SrZnTeO5 (C2/c), holes; r²SCAN with spin–orbit coupling; thermoelectric power at 900 K and a carrier density of 1e+18 cm⁻³: 838 μV K⁻¹; thermoelectric power at 900 K and a carrier density of 1e+19 cm⁻³: 639 μV K⁻¹; thermoelectric power at 900 K and a carrier density of 1e+20 cm⁻³: 441 μV K⁻¹; thermoelectric power at 900 K and a carrier density of 1e+21 cm⁻³: 242 μV K⁻¹
Na6CrCl8 (I4/mmm); r²SCAN+U; E_form: -1.94 eV/atom
La2SeH4 (No. 166); PBEsol+SOC; computed direct gap Eg,dir: 1.871 eV
Ca3Ir8Ge4As4 (No. 123); DFT (PBEsol); atomic volume: 18.6 Å^3/atom
non-crystalline HfSiNO (atomic ratio Hf:Si:N:O = 18.2:18.2:18.2:45.5), As(Si), site average; HSE06 hybrid DFT (remark: this method missed its lab check in oxides; a learned potential made the glass; only 1 of 6 sites gave a value); vertical defect level above Ev, charge state +1 to 0: 4.12 eV; +1 → 0 charge transition level below the conduction band bottom, atoms fixed in the relaxed structure of charge state +1: 0.51 eV
ilmenite-type calcium metaplumbate; DD-r²SCANH with spin-orbit coupling; Eg^dir − Eg (DD-r2SCANH): 0.23 eV
Ni3Ag3O4 (No. 166); PBEsol+DMFT; max. long-lived d moment (PM state): 1.583 μ_B; highest instantaneous on-site magnetic moment of the d electrons: 1.711 μ_B
chalcopyrite BeSnAs2 (I-42d); evGW0 from r²SCAN; minimum direct band gap (evGW0): 1.76 eV
lithium orthoantimonate (No. 13), Sb(i), optimal growth conditions for forming the defect; r²SCAN with HSE06 band edges (remark: further charges may be stable); midgap formation energy: 2.59 eV
ZrSiO4 (I41/amd), (100) surface, ending in O over ZrSiO2; r2SCAN meta-GGA; shift of the outer O atoms toward the vacuum, relative to the slab midplane: -0.06 Å
K2HfTaO6 (Fm-3m), Ca substituting for K, 1 in 8; r2SCAN meta-GGA; DOS within ~0.4 eV of EF: 0.415 states/eV per atom
Pr2Cd6O8(O2) (P-1); r2SCAN meta-GGA; mass per unit volume: 7.27 g/cm³; energy relative to competing phases: 114 meV/atom